Calculated properties

r2SCAN predicts that tetragonal Ca2Ni3CuGa4 (P-4m2) has a reflectivity (450 nm) of 56 %, a reflectivity (550 nm) of 63 %, a reflectivity (633 nm) of 62 % and a reflectivity (650 nm) of 62 %.

r2SCAN gives YRh2Al (Fm-3m) a reflectivity (450 nm) of 46 %, a reflectivity (550 nm) of 35 %, a reflectivity (633 nm) of 51 % and a reflectivity (650 nm) of 57 %.

r2SCAN gives orthorhombic CuCoPdS4 (Imma) a reflectivity (450 nm) of 46 %, a reflectivity (550 nm) of 50 %, a reflectivity (633 nm) of 48 % and a reflectivity (650 nm) of 48 %.

r2SCAN predicts that monoclinic Sc6InAs2Te3 (C2/m) has a reflectivity (450 nm) of 36 %, a reflectivity (550 nm) of 34 %, a reflectivity (633 nm) of 36 % and a reflectivity (650 nm) of 36 %.

r2SCAN gives orthorhombic Ta2Al3 (Fdd2) a reflectivity (450 nm) of 48 %, a reflectivity (550 nm) of 48 %, a reflectivity (633 nm) of 48 % and a reflectivity (650 nm) of 48 %.

r2SCAN predicts that tetragonal SrRuIrGe2 (I-4m2) has a reflectivity (450 nm) of 40 %, a reflectivity (550 nm) of 41 %, a reflectivity (633 nm) of 45 % and a reflectivity (650 nm) of 45 %.

r2SCAN predicts that Ca3Ni2P3 (Cmcm) has a reflectivity (450 nm) of 26 %, a reflectivity (550 nm) of 29 %, a reflectivity (633 nm) of 32 % and a reflectivity (650 nm) of 33 %.

r2SCAN predicts that Sc3Ga5 (Cmcm) has a reflectivity (450 nm) of 50 %, a reflectivity (550 nm) of 53 %, a reflectivity (633 nm) of 54 % and a reflectivity (650 nm) of 55 %.